DFT results

Calculations on La2Pd3 in Immm with DFT-PBEsol yield a cell volume V of 217.2 Å³ and a number of atoms in the cell of 10.
Calculations on ReTaS4 in P-6m2, hexagonal with optB88-vdW yield a cell volume V (6 atoms) of 112.7 Å³ and a volume per atom of 18.78 Å³.
Calculations on ZnIrFeHf in F-43m, cubic with MACE-MPA-0 (machine-learned potential) yield a cell volume V (16 atoms) of 240.8 Å³.
With DFT-PBEsol, we obtain for alpha′-V2NaO5 a cell volume V (Z = 2) of 196.1 Å³.
With r2SCAN+U, we obtain for UMnBa2O6 in Fm-3m, cubic a cell volume V (40 atoms) of 610.4 Å³.
Calculations on C16H14CdN2O6 in C2/c, monoclinic with r2SCAN+rVV10 yield a cell volume V of 1473 Å³, a number of atoms in the cell of 156 and a volume per atom of 9.440 Å³.
Calculations on Ag2CuSO3F4 in P1 with DFT-r2SCAN yield a cell volume V of 151.9 Å³ and a number of formula units Z of 1.
With MACE-MPA-0 (machine-learned potential), we obtain for TaNbCN in P-6 a cell volume V of 141.8 Å³ and a number of formula units Z of 3.
With PET-MAD-S 1.6 (machine-learned potential), we obtain for HfRu2N3 in P-3m1 a cell volume V (6 atoms) of 60.92 Å³ and a volume per atom of 10.15 Å³.
Calculations on Cd3SeTe2 in P31m, trigonal with DFT (LDA) yield a cell volume V (Z = 2) of 367.4 Å³ and a volume per atom of 30.62 Å³.
With PET-OMat-S (machine-learned potential), we obtain for MnFe2Ni2 in C2/m a cell volume V (10 atoms) of 108.5 Å³.
With DFT-r2SCAN, we obtain for AlGaIn2N4 in I-4, tetragonal a cell volume V of 208.7 Å³ and a number of formula units Z of 2.
With DFT-r2SCAN, we obtain for Y2Cu2Ga in Cmmm a cell volume V of 198.5 Å³ and a number of atoms in the cell of 10.
Calculations on Be11CaSe12 in P-31m, trigonal with DFT-HSE06 yield a cell volume V (Z = 1) of 382.6 Å³.
Calculations on MgZn5O6 in Cm with DFT-PBEsol yield a cell volume V of 284.6 Å³ and a number of formula units Z of 2.
With DFT-HSE06, we obtain for SnPd2 in Cmc21, orthorhombic a cell volume V (24 atoms) of 411.1 Å³.
With r2SCAN+rVV10, we obtain for RhPS4 in P-1, triclinic a cell volume V (12 atoms) of 257.5 Å³ and a volume per atom of 21.46 Å³.
Calculations on HfGd2O5 in Cmcm, orthorhombic with PBE+U yield a cell volume V of 522.2 Å³ and a number of atoms in the cell of 32.
With DFT-r2SCAN, we obtain for InO in I4/mmm, tetragonal a cell volume V (8 atoms) of 145.7 Å³.
With SCAN, we obtain for NbKTe2 in P-6m2, hexagonal a cell volume V (4 atoms) of 111.7 Å³.
Calculations on In3MgCa4 in R-3m, rhombohedral with DFT-r2SCAN yield a cell volume V (hexagonal axes) of 689.2 Å³ and a number of atoms in the cell of 24.
Calculations on AuGeBi in P3m1, trigonal with DFT-HSE06 yield a cell volume V of 73.22 Å³ and a number of atoms in the cell of 3.
Calculations on RuFeSr2O6 in P4/mbm, tetragonal with DFT-r2SCAN yield a cell volume V of 237.2 Å³, a number of formula units Z of 2 and a volume per atom of 11.86 Å³.
With DFT-r2SCAN, we obtain for Y4STe5 in C2/m a cell volume V (20 atoms) of 664.1 Å³.